Simulation summary

Calculations on Tm5CuTl2 in I4/mcm with DFT (r2SCAN) yield a unit cell volume of 819.5 Å³ and a number of atoms in the cell of 32. With PET-MAD-S 1.6 (machine-learned potential), we obtain for tetragonal SnSi₅ in No. 119 a unit cell volume (12 atoms) of 267.9 Å³. Calculations on tetragonal ScTiO in No. 129 with DFT (r2SCAN) yield a unit cell volume of 80.04 Å³ and a number of atoms in the cell of 6. Calculations on CdSiNSb in P3m1 with DFT (r2SCAN) yield a unit cell volume of 84.89 Å³ and a number of atoms in the cell of 4. Calculations on tetragonal Zr₄PdSi in No. 124 with DFT (r2SCAN) yield a unit cell volume (Z = 2) of 238.1 Å³ and a volume per atom of 19.84 Å³. Calculations on YRh3Si2 in Imma with DFT (r2SCAN) yield a unit cell volume (24 atoms) of 377.0 Å³ and a volume per atom of 15.71 Å³. Calculations on tetragonal Zr₂AlN₃ in No. 139 with DFT-PBE yield a unit cell volume of 134.9 Å³, a number of atoms in the cell of 12 and a volume per atom of 11.24 Å³. Calculations on tetragonal CuAlTe₂ in No. 122 with DFT (r2SCAN) yield a unit cell volume of 438.2 Å³, a number of atoms in the cell of 16 and a volume per atom of 27.39 Å³. With DFT (r2SCAN), we obtain for hexagonal SrAgSn in No. 187 a unit cell volume (3 atoms) of 83.39 Å³. With PET-OMAD-S (machine-learned potential), we obtain for Ga6AsSb5 in Cm a unit cell volume (Z = 2) of 659.4 Å³. With DFT (r2SCAN), we obtain for tetragonal Ba₂LaPd in No. 129 a unit cell volume (Z = 2) of 371.9 Å³. With BLYP, we obtain for hexagonal Na₂PbSn in No. 194 a unit cell volume of 267.8 Å³ and a number of formula units Z of 2. With DFT-PBEsol, we obtain for monoclinic FeNi₄ in No. 12 a unit cell volume of 105.3 Å³ and a number of formula units Z of 2. Calculations on monoclinic Sm₂Mo₂C₃ in No. 12 with r2SCAN+rVV10 yield a unit cell volume (Z = 2) of 216.6 Å³ and a volume per atom of 15.47 Å³. Calculations on monoclinic Cd₂Zn₄S₃Se₃ in No. 8 with Stillinger-Weber (force field) yield a unit cell volume (Z = 2) of 549.2 Å³ and a volume per atom of 22.88 Å³. Calculations on triclinic Na₃CuAgTlAs₂ in No. 1 with DFT (r2SCAN) yield a unit cell volume (8 atoms) of 182.2 Å³. Calculations on rhombohedral TaWMoAs₃ in No. 146 with hybrid DFT (HSE06) yield a unit cell volume (hexagonal axes, Z = 3) of 293.0 Å³. Calculations on hexagonal WPb₂ in No. 180 with DFT-PBEsol yield a unit cell volume of 195.0 Å³, a number of formula units Z of 3 and a volume per atom of 21.67 Å³. With r2SCAN+rVV10, we obtain for Gd3RuO7 in Cmcm a unit cell volume of 567.6 Å³, a number of formula units Z of 4 and a volume per atom of 12.90 Å³. With DFT (r2SCAN), we obtain for monoclinic PbTaBrF₆ in No. 8 a unit cell volume (18 atoms) of 340.9 Å³. Calculations on LaHf3N4 in P63/mmc with DFT (r2SCAN) yield a unit cell volume of 206.9 Å³ and a number of atoms in the cell of 16. Calculations on Cs3NiSiO5 in Cc with r2SCAN+U yield a unit cell volume of 866.4 Å³ and a number of atoms in the cell of 40. With vdW-DF-cx, we obtain for monoclinic CsAg₂Cl₂I in No. 11 a unit cell volume (12 atoms) of 369.4 Å³. Calculations on rhombohedral Ca₂Al₃Hf₁₈N₂₃ in No. 160 with DFT (r2SCAN) yield a unit cell volume (hexagonal axes, Z = 3) of 1613 Å³.